{"compound": "Bi₄W₂O₁₁Te(100)", "space_group": "P2/c", "method": "r2SCAN meta-GGA", "γ_surf [J/m²]": 0.4}